Calculated properties

crystal & symmetry & theory & remark & result \\
\hline
rhombohedral ThHf2Co9 & R-3m & r2SCAN & - & magnetic moment per formula unit 10.48 μB \\
orthorhombic Sr2Pb2CuFeO6 & Pnc2 & r2SCAN+U & - & magnetic moment 0.00 μB/formula unit \\
MnFe2PtNi2 & P4mm & PBEsol & doubtful & total spin moment 0.00 μB/formula unit \\
hexagonal zirconium mononitride & P6_3/mmc & PBEsol & - & total spin moment 0.00 μB/formula unit \\
tetragonal Dy5Mg2 & I4/mmm & PBEsol & 4f moments left out & total magnetic moment per formula unit 0.00 μB \\
tetragonal LiFe2P2 & I4/mmm & PBE & - & magnetic moment per formula unit 0.00 μB \\
orthorhombic IrBi3 & Pnma & LDA & - & total magnetic moment 0.00 μB per formula unit \\
monoclinic Li3Ca4C6N3(CN2) & Cm & r2SCAN & - & magnetic moment 0.00 μB/formula unit \\
tetragonal manganese orthostannate & P4_322 & r2SCAN+U & - & total magnetic moment per formula unit 0.00 μB \\
orthorhombic dibasic lead sulfate & Cmcm & r2SCAN+rVV10 & - & total spin moment 0.00 μB per formula unit \\
TbN & Fm-3m & PBE & other calculations of this phase find no net moment & total spin moment 6.05 μB per formula unit \\
trigonal Re2VS4Se2 & P3m1 & r2SCAN+D3(BJ) & another spin order may be lower & total magnetic moment per formula unit 2.04 μB \\
orthorhombic Hf2Ir3Si4 & Cmce & r2SCAN & - & total magnetic moment 0.00 μB/formula unit \\
DyGa3Te4 & P2/m & r2SCAN & 4f moments left out & magnetic moment 0.00 μB per formula unit \\
triclinic Bi16MnSn15O56 & P-1 & r2SCAN & the magnetic order is undecided & net moment per formula unit 3.00 μB \\
orthorhombic VNbO4 & Cmmm & SCAN & other calculations of this phase find no net moment & total spin moment 1.94 μB/formula unit \\